1. GeRb<sub>2</sub>Se<sub>4</sub>Zn [I-42m, No. 121], evaluated at temperature T = 600 K: r2SCAN+rVV10 lattice thermal conductivity (a) 0.60 W/(m K), lattice thermal conductivity (b) 0.60 W/(m K), lattice thermal conductivity (c) 1.7 W/(m K)
2. AlCuSeTe [I2<sub>1</sub>2<sub>1</sub>2<sub>1</sub>, No. 24], evaluated at temperature T = 300 K: r2SCAN lattice thermal conductivity (a) 4.7 W/(m K), lattice thermal conductivity (b) 4.9 W/(m K), lattice thermal conductivity (c) 5.0 W/(m K)
3. B<sub>6</sub>Ba<sub>7</sub>O<sub>18</sub>Sn [R-3, No. 148], evaluated at temperature T = 600 K: r2SCAN lattice thermal conductivity 0.84 W/(m K), isotopically pure lattice thermal conductivity 0.84 W/(m K), lattice thermal conductivity in 100 nm grains 0.79 W/(m K), lattice thermal diffusivity 0.34 mm²/s, isochoric heat capacity 2.43 MJ/(m³ K), heat capacity weighted anharmonic linewidth percent of frequency 7.1
4. AlNbV<sub>2</sub> [Fm-3m, No. 225], evaluated at temperature T = 300 K: r2SCAN lattice thermal conductivity 62 W/(m K), isotopically pure lattice thermal conductivity 62 W/(m K), lattice thermal conductivity in 100 nm grains 35 W/(m K), lattice thermal diffusivity 26 mm²/s, isochoric heat capacity 2.40 MJ/(m³ K), heat capacity weighted anharmonic linewidth percent of frequency 0.25
5. FeLiMnO<sub>4</sub> [Imma, No. 74], evaluated at temperature T = 600 K: r2SCAN+U lattice thermal conductivity 8.5 W/(m K), isotopically pure lattice thermal conductivity 8.5 W/(m K), lattice thermal conductivity in 100 nm grains 5.7 W/(m K), lattice thermal diffusivity 2.2 mm²/s, isochoric heat capacity 3.76 MJ/(m³ K), heat capacity weighted anharmonic linewidth percent of frequency 2.8
6. Mg<sub>2</sub>MoO<sub>4</sub> [P4<sub>1</sub>22, No. 91], evaluated at temperature T = 300 K: r2SCAN+U lattice thermal conductivity (a) 15 W/(m K), lattice thermal conductivity (b) 15 W/(m K), lattice thermal conductivity (c) 14 W/(m K)
7. GaS<sub>3</sub>Sc [Pnma, No. 62], evaluated at temperature T = 600 K: r2SCAN lattice thermal conductivity 4.4 W/(m K), isotopically pure lattice thermal conductivity 4.4 W/(m K), lattice thermal conductivity in 100 nm grains 2.9 W/(m K), lattice thermal diffusivity 2.5 mm²/s, isochoric heat capacity 1.74 MJ/(m³ K), heat capacity weighted anharmonic linewidth percent of frequency 2.8
8. Rh<sub>2</sub>Ta [Pnma, No. 62], evaluated at temperature T = 300 K: r2SCAN (remark: metallic, and in good metals electrons carry most of the heat; the lattice part leaves out scattering by electrons, so may be too high) lattice thermal conductivity (a) 5.0 W/(m K), lattice thermal conductivity (b) 2.9 W/(m K), lattice thermal conductivity (c) 3.8 W/(m K)